{"formula": "MoAlSi", "sg": "P3_212", "xc": "PBE", "unit cell volume [Å³]": 129.4, "number of atoms in the cell": 9}
{"formula": "SrYPd2", "sg": "Pm", "xc": "PBEsol", "remark": "doubtful: it relaxed to a cell whose proportions differ from the given one's by over 8%", "unit cell volume (Z = 1) [Å³]": 95.23}
{"formula": "MnFeTe2", "sg": "P-4m2", "xc": "r²SCAN+rVV10", "unit cell volume (Z = 1) [Å³]": 106.9}
{"formula": "Mn2Co2Pd2GaAl", "sg": "P-4m2", "xc": "r2SCAN", "unit cell volume [Å³]": 105.8, "number of formula units Z": 1}
{"formula": "RhBO3", "sg": "P6_322", "xc": "r2SCAN", "unit cell volume (10 atoms) [Å³]": 91.50}
{"formula": "HfNbO4", "sg": "I41/amd", "xc": "PBE", "unit cell volume [Å³]": 256.6, "number of atoms in the cell": 24, "volume per atom [Å³]": 10.69}
{"formula": "PdAu3", "sg": "I4/mmm", "xc": "PBEsol", "unit cell volume [Å³]": 130.6, "number of atoms in the cell": 8}
{"formula": "AlGaGe4Sb2", "sg": "I-4", "xc": "SG4", "unit cell volume [Å³]": 414.0, "number of formula units Z": 2}
{"formula": "Sr2SiAl7", "sg": "P-4m2", "xc": "r2SCAN", "unit cell volume [Å³]": 219.5, "number of atoms in the cell": 10, "volume per atom [Å³]": 21.95}
{"formula": "gold", "sg": "R-3m", "xc": "PET-MAD-S 1.6 (machine-learned potential)", "unit cell volume (hexagonal axes, 9 atoms) [Å³]": 160.7}
{"formula": "RbK2H2F", "sg": "I4/mmm", "xc": "PBEsol", "unit cell volume [Å³]": 262.8, "number of atoms in the cell": 12}
{"formula": "W2Mo5", "sg": "I4/mmm", "xc": "HSE06", "unit cell volume (14 atoms) [Å³]": 217.3}
{"formula": "SnC2N4", "sg": "Pn-3m", "xc": "r²SCAN+rVV10", "unit cell volume (Z = 2) [Å³]": 387.3}
{"formula": "Bi2Te3", "sg": "R3m", "xc": "PET-MAD-S 1.6+D3(BJ) (machine-learned potential)", "unit cell volume (hexagonal axes, 15 atoms) [Å³]": 527.7}
{"formula": "strontium arsenide", "sg": "P-3m1", "xc": "PBEsol", "unit cell volume [Å³]": 158.4, "number of formula units Z": 1}
{"formula": "AlGaPbBr6", "sg": "R3", "xc": "rev-vdW-DF2", "unit cell volume (hexagonal axes, Z = 3) [Å³]": 901.7}
{"formula": "manganese disilicide", "sg": "P4/mmm", "xc": "HSE06", "unit cell volume [Å³]": 38.10, "number of formula units Z": 1}
{"formula": "La4AlSi3", "sg": "Pmm2", "xc": "r2SCAN", "unit cell volume (Z = 1) [Å³]": 215.0}
{"formula": "Zn2HfGeO6", "sg": "P21/c", "xc": "r2SCAN", "unit cell volume [Å³]": 486.8, "number of atoms in the cell": 40, "volume per atom [Å³]": 12.17}
{"formula": "Zr2TiSnO8", "sg": "C222", "xc": "MACE-MPA-0 (machine-learned potential)", "unit cell volume (24 atoms) [Å³]": 336.3, "volume per atom [Å³]": 14.01}
{"formula": "LaAgSb2", "sg": "P4/nmm", "xc": "r²SCAN+rVV10, at 300 K with vibrations", "unit cell volume [Å³]": 214.1, "number of atoms in the cell": 8}
{"formula": "ScPd8Cu2", "sg": "C2/m", "xc": "r2SCAN", "unit cell volume (Z = 2) [Å³]": 322.7}
{"formula": "MgZrPdAg", "sg": "F-43m", "xc": "PBEsol", "unit cell volume [Å³]": 283.5, "number of atoms in the cell": 16}
{"formula": "ZrTiO2S2", "sg": "Cmmm", "xc": "MACE-MPA-0 (machine-learned potential)", "unit cell volume [Å³]": 192.3, "number of formula units Z": 2}
{"formula": "HgCdSeTe", "sg": "I-4m2", "xc": "r2SCAN", "unit cell volume [Å³]": 1033, "number of formula units Z": 8}
{"formula": "ScTiRh", "sg": "P4/nmm", "xc": "r²SCAN+SOC", "unit cell volume [Å³]": 106.3, "number of formula units Z": 2, "volume per atom [Å³]": 17.71}
{"formula": "Ca3Ag2", "sg": "P-3m1", "xc": "PBEsol", "unit cell volume (Z = 1) [Å³]": 143.5}
{"formula": "YZrGe", "sg": "P4/nmm", "xc": "PET-OMAD-S (machine-learned potential)", "unit cell volume [Å³]": 133.8, "number of atoms in the cell": 6}
{"formula": "CdNiF6", "sg": "R-3", "xc": "r2SCAN", "unit cell volume (hexagonal axes) [Å³]": 294.0, "number of atoms in the cell": 24, "volume per atom [Å³]": 12.25}
{"formula": "Ti2CoIr", "sg": "Fm-3m", "xc": "r2SCAN", "unit cell volume (Z = 4) [Å³]": 227.8}
{"formula": "gamma-InSe", "sg": "R3m", "xc": "HSE06+D3", "unit cell volume (hexagonal axes, Z = 6) [Å³]": 361.6, "volume per atom [Å³]": 30.13}
{"formula": "cesium selenite", "sg": "P321", "xc": "PET-OMAD-S (machine-learned potential)", "unit cell volume [Å³]": 293.3, "number of atoms in the cell": 12}